formula	symmetry	case	functional	remark	result
Sr2GdTaO6	C2/m	-	r2SCAN	-	average net Bader charge per Sr atom 1.62 e; average net Bader charge per Gd atom 2.12 e; average net Bader charge per Ta atom 3.01 e; average net Bader charge per O atom -1.40 e
hexagonal Cs₄RbKSb₂	P6̄m2	-	TPSS	-	hole effective mass (harmonic mean over directions) 1.308 m0
Cs2LiPa2Se6	C2/m	-	r²SCAN+rVV10	-	E_above_hull 49 meV/atom; energy of cohesion 4.61 eV per atom; calculated density 5.33 g/cm³; formation energy E<sub>f</sub> calculated with spin–orbit coupling (SOC) -1.608 eV per atom
TaVO<sub>4</sub>	P2<sub>1</sub>/c	-	r²SCAN+U	without LO-TO splitting	top zone-centre optical mode 876 1/cm
Ga2B2P3Sb	R3m	-	BLYP	-	calculated minimum direct band gap 0.425 eV
zircon scandium vanadate	-	-	HSE06+BSE	-	lowest direct exciton binding energy 0.782 eV; refractive index at 589 nm including excitonic effects 2.262
Ba<sub>3</sub>AgBiO<sub>6</sub>	R-3c	-	r2SCAN	-	√⟨u_c²⟩ of Ag at 298 K 0.082 Å; root-mean-square displacement of silver perpendicular to the c axis at 298 K 0.190 Å; √⟨u_c²⟩ of Ba at 298 K 0.091 Å; root-mean-square displacement of barium perpendicular to the c axis at 298 K 0.090 Å; √⟨u_c²⟩ of Bi at 298 K 0.068 Å; root-mean-square displacement of bismuth perpendicular to the c axis at 298 K 0.071 Å
Sr<sub>5</sub>AgO<sub>6</sub>	C2/m	(010) surface plane, 5.3 Å film	MACE-MPA-0 (machine-learned potential)	-	surface energy per unit area 1.17 J/m2
Sr<sub>4</sub>Nb<sub>2</sub>O<sub>9</sub>	C2/c	-	r2SCAN	-	E_above_hull 8 meV/atom; energy of cohesion 6.22 eV per atom; calculated density 5.26 g/cm³
ZrPtAu	I4mm	-	r2SCAN	-	average volume of zirconium atoms by Bader partitioning 12.5 Å3; average volume of platinum atoms by Bader partitioning 21.1 Å3; average volume of gold atoms by Bader partitioning 20.6 Å3
GeV<sub>2</sub>I<sub>6</sub>	C2/m	-	r²SCAN+U+rVV10	-	electron band mass 0.78 m0
Sc5Ga3N8	R-3m	-	PBEsol	doubtful	c-axis component of the lattice thermal conductivity tensor at 300 K 7.415 W/(m K)